First-principles data

formula, space group, theory, result
barium cerium technetium nitride (BaCeTcN4), P21/m, r2SCAN, mean Bader basin volume (Ba) 26.7 Å³; mean Bader basin volume (Ce) 18.6 Å³; mean Bader basin volume (Tc) 11.5 Å³; mean Bader basin volume (N) 17.7 Å³
C19H14FeNO3Re, P-1, r2SCAN+rVV10, mean Bader basin volume (N) 15.8 Å³; mean Bader basin volume (H) 6.5 Å³; mean Bader basin volume (Re) 16.4 Å³; mean Bader basin volume (Fe) 10.2 Å³; mean Bader basin volume (C) 10.5 Å³; mean Bader basin volume (O) 19.2 Å³
tetragonal barium yttrium tantalate, -, r2SCAN, mean Bader basin volume (Ba) 22.9 Å³; mean Bader basin volume (Y) 11.9 Å³; mean Bader basin volume (Ta) 8.9 Å³; mean Bader basin volume (O) 14.1 Å³
La-Rh-Zn compound LaRh4Zn8, I4/mmm, r2SCAN, mean Bader basin volume (La) 20.4 Å³; mean Bader basin volume (Rh) 18.3 Å³; mean Bader basin volume (Zn) 13.7 Å³
magnesium iron oxide (Mg2FeO3), Cm, r2SCAN+U, mean Bader basin volume (Mg) 4.5 Å³; mean Bader basin volume (Fe) 9.1 Å³; mean Bader basin volume (O) 13.2 Å³
IrPTe, P213, r2SCAN, mean Bader basin volume (Ir) 18.4 Å³; mean Bader basin volume (P) 15.9 Å³; mean Bader basin volume (Te) 21.4 Å³
sodium lithium beryllium fluoride (NaLiBeF4), Pnma, r2SCAN, mean Bader basin volume (Na) 8.1 Å³; mean Bader basin volume (Li) 3.0 Å³; mean Bader basin volume (Be) 1.3 Å³; mean Bader basin volume (F) 15.7 Å³
Ba-Rh-Bi compound BaRh2Bi2, Fddd, r2SCAN+rVV10, mean Bader basin volume (Ba) 27.8 Å³; mean Bader basin volume (Rh) 22.4 Å³; mean Bader basin volume (Bi) 29.2 Å³